Computed values

compound	symmetry	functional	colour parameter L*	CIELAB a*	CIE b*	C*ab
IrPtTi2	Cmmm	r²SCAN	78	2	0.00	2
MnPdAu2	P4/mmm	r²SCAN	81	4	0.00	4
Pt6Y5Zr	Immm	r²SCAN	75	-2	15	15
GaGe3Ni4	Pmc21	r²SCAN	77	-1	7	7
Au2Mg3Sr2	C2/m	r²SCAN	87	-3	4	5
Ga4La3Pd7	C2/m	r²SCAN	76	0.00	1	1
AuCa2Sn	Amm2	r²SCAN	74	6	-2	6
CO3Y4	P2/c	r²SCAN	70	37	47	60